Simulation summary

compound  symmetry  method  result
Bi$_{2}$HfO$_{4}$Se  No. 125  r²SCAN+rVV10  cell volume V (Z = 2) 246.6 Å³
Cs$_{3}$MgI$_{5}$  No. 140  r²SCAN+rVV10  cell volume V (Z = 4) 1677 Å³; volume per atom 46.59 Å³
Sc$_{9}$Al$_{3}$O$_{2}$  No. 164  r2SCAN  cell volume V (14 atoms) 255.9 Å³; volume per atom 18.28 Å³
LaScAu$_{2}$O$_{6}$  No. 10  r2SCAN  cell volume V (Z = 1) 144.0 Å³
Ta2NbC3  P3  PBEsol  cell volume V 143.2 Å³; number of atoms in the cell 12; volume per atom 11.93 Å³
RbInO$_{2}$  No. 33  r2SCAN  cell volume V 312.2 Å³; number of atoms in the cell 16
Ca2P2O7·2H2O  P-1  r2SCAN  cell volume V 373.7 Å³; number of atoms in the cell 34
Ti$_{2}$MoS$_{4}$Se$_{2}$  No. 156  rev-vdW-DF2  cell volume V (Z = 1) 180.0 Å³; volume per atom 20.00 Å³
LiRe2Al2  I4/mmm  r²SCAN+rVV10  cell volume V 141.7 Å³; number of formula units Z 2; volume per atom 14.17 Å³
Zr7C4O2N2  P-3m1  r2SCAN  cell volume V (Z = 1) 197.7 Å³
LuGeSi  No. 63  MACE-MPA-0 (machine-learned potential)  cell volume V (12 atoms) 233.0 Å³; volume per atom 19.41 Å³
LaPt$_{3}$Al$_{2}$  No. 191  HSE06  cell volume V (Z = 1) 108.4 Å³; volume per atom 18.07 Å³
Na2HfF6  C2/c  r2SCAN  cell volume V (36 atoms) 461.2 Å³; volume per atom 12.81 Å³
CdZnSeTe  No. 156  PBEsol  cell volume V 112.3 Å³; number of formula units Z 1
Mg7HgZn4O12  P3m1  r²SCANh  cell volume V 236.4 Å³; number of atoms in the cell 24; volume per atom 9.850 Å³
Sc$_{2}$PbTiO$_{6}$  No. 123  SevenNet-0 (machine-learned potential)  cell volume V 128.2 Å³; number of formula units Z 1
K$_{4}$GaI$_{5}$  No. 79  r2SCAN  cell volume V 864.1 Å³; number of formula units Z 2
Ti$_{2}$VMoN$_{4}$  No. 187  OFR2  cell volume V (Z = 1) 75.42 Å³
Hf$_{3}$Zr$_{2}$SSe$_{9}$  No. 8  HSE06+D3  cell volume V 763.0 Å³; number of formula units Z 2
Co$_{2}$Pt$_{2}$GeSi$_{3}$  No. 6  RPBE  cell volume V 113.3 Å³; number of atoms in the cell 8; volume per atom 14.16 Å³
mercury sulfide (HgS)  No. 186  SevenNet-l3i5+D3(BJ) (machine-learned potential)  cell volume V (Z = 4) 208.5 Å³
SbGa$_{3}$P$_{4}$  No. 156  r2SCAN  cell volume V 181.8 Å³; number of atoms in the cell 8
zirconium nitride (ZrN)  No. 194  PBEsol  cell volume V (4 atoms) 47.11 Å³
CsKBr$_{2}$  No. 225  r²SCAN+rVV10  cell volume V 562.7 Å³; number of atoms in the cell 16; volume per atom 35.17 Å³